Simulation summary

tetragonal BiCuIn8Ni2 in P422; HSE06; volume of the unit cell (12 atoms): 260.4 Å³
rhombohedral As2In7P5 in R3m; PBEsol; unit cell volume (hexagonal axes): 1099 Å³; number of formula units Z: 3
monoclinic CGe3Si2Sn2 in Pm; r²SCAN; cell volume (Z = 1): 171.3 Å³
hexagonal Hf2IrTc3 in P6_3/mmc; r²SCAN; volume of the conventional unit cell: 199.3 Å³; number of formula units Z: 2
monoclinic H3La2O2Pt in C2/m; r²SCAN; unit cell volume: 442.6 Å³; number of atoms in the cell: 32
Na3Ag3Sb2 in R-3m; r²SCAN; volume of the unit cell (hexagonal axes): 621.2 Å³; number of formula units Z: 3
monoclinic rubidium dihydrogen phosphate in P2_1/m; MACE-MPA-0 (machine-learned potential); cell volume V: 227.4 Å³; number of formula units Z: 2; volume per atom: 14.21 Å³
tetragonal MgNb2O3Ta in P4/mmm; r²SCAN; cell volume: 82.95 Å³; number of atoms in the cell: 7; volume per atom: 11.85 Å³